First-principles data

With r2SCAN+rVV10, we obtain for RbPtP in P-6m2 an imaginary part of the interband dielectric function at 0.5 eV of 3.2, an imaginary part of the interband dielectric function at 0.75 eV of 1.4, an imaginary part of the interband dielectric function at 1 eV of 0.64, an imaginary part of the interband dielectric function at 1.25 eV of 0.42, an imaginary part of the interband dielectric function at 1.5 eV of 8.2 and an imaginary part of the interband dielectric function at 2 eV of 5.7.